Computed values

Within DFT (r2SCAN), the Hf13C8P3S3(0001) surface (P3m1) is found to have a specific surface energy of 0.04 J/m².

Within r²SCAN+rVV10 with HSE06 band edges, ML WSSe (S side down) supported on IrO2 (110) (remark: this method failed a lab check: a barrier's change between two contacts, against spectra) is found to have an electron barrier height of 1.257 eV and a hole barrier height of 0.673 eV.

Na3Ca2NbO6 (Fddd) was studied in DFT (r2SCAN), where its Nb NQCC (absolute value) equals 12.0 MHz and its highest nuclear quadrupole resonance frequency of niobium equals 1.94 MHz.

Within DFT (r2SCAN), ThBC (P4122) is found to have a Th-site Vzz of 7.80 ×10²¹ V/m², an EFG asymmetry (Th) of 0.46, a Th NQCC (absolute value) of 586 MHz, a highest nuclear quadrupole resonance frequency of thorium of 169 MHz, a B-site Vzz of -2.17 ×10²¹ V/m² and an EFG asymmetry (B) of 0.19.

Sr3Ir7Zn2 (R-3m) was studied in DFT (r2SCAN), where its elastic shear modulus equals 55.4 GPa, its Young's modulus (Y) equals 149 GPa, its lateral contraction ratio ν equals 0.35, its ρ equals 13.2 g/cm^3 and its bulk modulus under hydrostatic loading equals 161 GPa.

Within r²SCAN+rVV10, MgCl2·6H2O (C2/m) is found to have an energy above hull (E_hull) of 1 meV/atom, an E_coh per atom of 3.64 eV atom⁻¹ and a ρ of 1.67 g/cm^3. As measured, MgCl2·6H2O (C2/m) has a density of 1.6 g/cm³ (bischofite, monoclinic).

Within hybrid DFT (HSE06), Cs2RbZn3H9 (R-3m) is found to have a calculated Eg of 0.73 eV.

Within r²SCAN+rVV10 with HSE06 band edges, BaSiO3 (001) on a triclinic HfZrO4 (110) [baddeleyite (110)] substrate is found to have an Ev(BaSiO3) - Ev(HfZrO4) of -1.13 eV and an Ec(BaSiO3) - Ec(HfZrO4) of -0.0406 eV.

LaPt2B (P6_222) was studied in PBEsol with spin–orbit coupling, where its Drude plasma energy equals 2.5 eV, its Fermi velocity vF (rms) equals 0.37 ×10⁶ m/s, its N_↑(EF) + N_↓(EF) equals 0.31 per eV per atom, its EPC constant λ equals 0.34, its transport e-ph coupling strength (λtr) equals 0.34 and its phonon energy at which the cumulative transport electron-phonon coupling reaches half its total equals 10 meV.

Within DFT (r2SCAN), Sr2GdBiO6 (P21/c) (at 300 K) is found to have a lattice contribution to the thermal conductivity along a within one grain of size 100 nm of 2.3 W/m·K, an intragranular κ_lat along the b axis (grain size 100 nm) of 2.2 W/m·K and an intragrain lattice thermal conductivity along c for a grain size of 100 nm of 2.2 W/m·K.

Cs4RhO5 (I4) was studied in DFT (r2SCAN), where its ⟨μ_spin(Rh)⟩ including induced moments equals 3 μ_B.

Within HSE06 with spin–orbit coupling, mobile holes (h⁺) in BaZrF6 (Cmme) is found to have a thermopower at 900 K for a doping level of 1e+18 cm⁻³ of 848 μV K⁻¹, a thermopower at 900 K for a doping level of 1e+19 cm⁻³ of 650 μV K⁻¹, a thermopower at 900 K for a doping level of 1e+20 cm⁻³ of 452 μV K⁻¹ and a thermopower at 900 K for a doping level of 1e+21 cm⁻³ of 257 μV K⁻¹.

Mg2ZnSe2S (Cmc2_1) was studied in HSE06 with spin-orbit coupling where it matters, over all directions, where its CBM effective mass equals 0.21 m_e.

Within DFT (r2SCAN), Ba3Au3Sn (C2/m) is found to have a plasma frequency ωp of 2.09 eV, a square root of the mean-square Fermi velocity of 3.29 ×10⁵ m/s, a product of electrical resistivity ρ and carrier mean free path λ of 39.6 ×10⁻¹⁶ Ω m², a smallest principal plasma frequency of 1.31 eV, a max. plasma freq. of 2.78 eV and a ρλ along the most favorable axis of 22.9 ×10⁻¹⁶ Ω m².

Sn3O4 (P2_1/c) (+1% uniaxial strain parallel to [001]) was studied in rVV10, where its atomic volume equals 17.3 Å³/atom.

Within hybrid DFT (HSE06), a Ge-on-Tl substitution in Sr2TlSbO6 (R-3) (1/4 substitution) is found to have a calculated maximum gap around the Fermi energy of 2.092 eV and a calculated energy separation between the highest filled and lowest empty states of 0.000 eV.